First-principles data

r2SCAN meta-GGA run on LaY₂ZrO (space group P4/mmm, #123) finished: spin polarisation at the Fermi level = -9 %
r2SCAN meta-GGA run on Fe₃NiSb₁₂ (space group R3̄, #148) finished: spin polarisation at the Fermi level = -1 %
r2SCAN meta-GGA run on Pd₅Pt₆Au (space group Immm, #71) finished: spin polarisation at the Fermi level = -18 %